## CaCuMnSe3 (P21/m)
DFT (r2SCAN) results
Drude plasma frequency: 1.67 eV
√⟨v_F²⟩: 2.12 ×10⁵ m/s
ρ_0λ product: 40.3 ×10⁻¹⁶ Ω m²
ω_p,min: 1.15 eV
maximum Drude plasma frequency: 1.93 eV
resistivity × MFP along the best axis: 31.5 ×10⁻¹⁶ Ω m²

## Y4AuTeS2 (P2/m)
DFT (r2SCAN) results
Drude plasma frequency: 2.97 eV
√⟨v_F²⟩: 4.15 ×10⁵ m/s
ρ_0λ product: 24.2 ×10⁻¹⁶ Ω m²
ω_p,min: 2.34 eV
maximum Drude plasma frequency: 3.25 eV
resistivity × MFP along the best axis: 20.7 ×10⁻¹⁶ Ω m²

## RhPdZn6 (P4/mmm)
DFT (r2SCAN) results
Drude plasma frequency: 7.20 eV
√⟨v_F²⟩: 8.86 ×10⁵ m/s
ρ_0λ product: 8.68 ×10⁻¹⁶ Ω m²
ω_p,min: 7.07 eV
maximum Drude plasma frequency: 7.26 eV
resistivity × MFP along the best axis: 8.43 ×10⁻¹⁶ Ω m²

## TiRhCuZn (F-43m)
DFT (r2SCAN) results
Drude plasma frequency: 4.41 eV
√⟨v_F²⟩: 3.49 ×10⁵ m/s
ρ_0λ product: 9.43 ×10⁻¹⁶ Ω m²